First-principles data

Q: What does r²SCAN give for LiLuPt2 in Fm-3m?
A: The conventional cell volume (Z = 4) is 271.4 Å³ and the volume per atom is 16.96 Å³.

Q: What does optB86b-vdW give for Ba4InO in Cmcm?
A: The volume of the unit cell (Z = 4) is 863.3 Å³ and the volume per atom is 35.97 Å³.

Q: What does AM05 give for GaNi₂Zn in Fm3̄m?
A: The unit cell volume is 186.0 Å³ and the number of formula units Z is 4.

Q: What does PET-OMat-S (machine-learned potential) give for YScGaN3 in Cm?
A: The volume of the conventional unit cell (24 atoms) is 295.5 Å³.

Q: What does r²SCAN give for CeO₄Th in P3̄m1?
A: The volume of the unit cell is 421.8 Å³, the number of formula units Z is 5 and the volume per atom is 14.06 Å³.

Q: What does rev-vdW-DF2 give for SbNS2F6 in C2/m?
A: The unit cell volume is 338.4 Å³ and the number of formula units Z is 2.

Task: estimate the HSE06 result for InIrRuSn in Imm2.
Answer: unit cell volume 131.7 Å³, number of formula units Z 2 and volume per atom 16.47 Å³

Q: What does LDA give for Be₃HgS₄ in P4̄3m?
A: The unit-cell volume (8 atoms) is 130.4 Å³.

Task: estimate the PBEsol result for AsCoNiP in Pmm2.
Answer: cell volume (Z = 2) 102.0 Å³

Q: What does PBEsol give for YNbMo4 in F-43m?
A: The volume of the unit cell (24 atoms) is 429.5 Å³.

Q: What does OFR2 give for B2 RhY in Pm3̄m?
A: The conventional cell volume (2 atoms) is 39.08 Å³.

Task: estimate the HSE12s result for ordered AlP₀.₂As₀.₄Sb₀.₄ in Imm2.
Answer: volume of the conventional unit cell (20 atoms) 494.8 Å³

Q: What does SevenNet-0 (machine-learned potential) give for FeMg₂O₆Pt in R3̄?
A: The unit-cell volume (hexagonal axes) is 331.0 Å³ and the number of atoms in the cell is 30.

Q: What does r²SCAN give for RuSc₂Zr in Imm2?
A: The cell volume V (8 atoms) is 162.8 Å³ and the volume per atom is 20.35 Å³.

Task: estimate the r²SCAN result for ZnCu2GeSe4 in I-4.
Answer: cell volume V (Z = 2) 348.6 Å³ and volume per atom 21.79 Å³

Q: What does r²SCAN give for CNbTa in P3m1?
A: The unit-cell volume (Z = 1) is 41.88 Å³.

Task: estimate the r²SCAN result for Ta₃Ti in Immm.
Answer: cell volume 142.6 Å³ and number of formula units Z 2

Task: estimate the r²SCAN result for La₅Y in P4/mmm.
Answer: unit-cell volume (6 atoms) 226.3 Å³

Task: estimate the HSE06 result for CdNiF4 in Cmmm.
Answer: unit cell volume 159.8 Å³ and number of atoms in the cell 12

Q: What does PBEsol give for CuInLa₂Si₂ in P6̄m2?
A: The unit cell volume is 136.4 Å³ and the number of atoms in the cell is 6.

Q: What does PBEsol give for Ag2ZnSiO4 in Pc?
A: The cell volume (16 atoms) is 204.2 Å³.

Q: What does PBEsol give for BaKSb in P6₃/mmc?
A: The volume of the unit cell is 224.7 Å³ and the number of atoms in the cell is 6.

Task: estimate the PBEsol result for Al₂FeV in I4̄m2.
Answer: cell volume V (Z = 2) 102.2 Å³

Q: What does vdW-DF give for BaCa2Cu2Ga2 in R-3m (remark: doubtful: it relaxed to a cell whose proportions differ from the given one's by over 8%)?
A: The cell volume (hexagonal axes, Z = 3) is 587.2 Å³.